Simulation summary

1. Al2VO4 (space group Imma): r2SCAN+U computed energy gap 1.7 eV
2. Cs2ZnTeS (space group P21/m): r2SCAN+rVV10 computed energy gap 2.0 eV
3. CaHgO2 (space group P6_3/mmc): DD-RSH-CAM computed energy gap 5.2 eV
4. half-Heusler TiPtGe, under uniaxial strain of +1.5% in the [110] direction: B1WC computed energy gap 1.7 eV
5. Re4O9Cl8 (space group P-1): DFT-HSE06 computed energy gap 1.6 eV
6. AgTe (space group C2/m): DFT-HSE06 computed energy gap 0.0 eV [measured: AgTe (orthorhombic, Pnma): band gap = 0.73 eV]
7. CoAl7O12 (space group R-3): DFT-r2SCAN computed energy gap 2.5 eV
8. Cs3KCdCl6 (space group R-3c): DFT-HSE06 computed energy gap 5.6 eV
9. KCu4AsS4 (space group P2_1): r2SCAN0 computed energy gap 3.3 eV
10. SrPbAc2O6 (space group R3): DFT-HSE06 computed energy gap 3.5 eV
11. AlNbRu2Co2 (space group Imm2): DFT-HSE06 computed energy gap 0.0 eV
12. LaMo3N5 (space group Pm): DFT-r2SCAN computed energy gap 0.0 eV
13. K2USb2S6 (space group C2/m): DFT-HSE06 computed energy gap 2.2 eV
14. Zn4S3Te (space group R3m), under uniaxial strain of -4.5% in the [0001] direction: DFT-HSE06 computed energy gap 1.4 eV
15. NdOs4B4 (space group P42/n): DFT-r2SCAN (remark: 4f levels left out) computed energy gap 0.0 eV
16. Sc2(SeO3)3·3H2O (space group R3c): DFT-HSE06 computed energy gap 6.3 eV